BaO (100)/SrSnO₃ (010) interface by r2SCAN+rVV10 -> interface separation energy 3.09 J m-2, shortest nearest-neighbour distance across the interface 2.08 angstrom, interfacial dipole shift -2.19 eV
PdO2 [R-3m] by rVV10 -> average volume per atom 12.0 Å³/atom
V₆CrRh [No. 65] by r2SCAN with spin–orbit coupling -> magnetocrystalline anisotropy coefficient 0.062 MJ/m³, E_MAE 0.0067 meV per magnetic atom
SiSbH [P3m1] by PBEsol on HSE06 bands with spin–orbit coupling -> electron mobility averaged over all directions at 300 K 402.9 cm² V⁻¹ s⁻¹, electron mobility in the ab plane at 300 K 486.9 cm² V⁻¹ s⁻¹, electron mobility along the c axis at 300 K 235.0 cm² V⁻¹ s⁻¹, one-third of the trace of the hole mobility tensor at 300 K 730.4 cm² V⁻¹ s⁻¹, basal-plane hole mobility at 300 K 1078 cm² V⁻¹ s⁻¹, hole mobility μh along [001] at 300 K 34.27 cm² V⁻¹ s⁻¹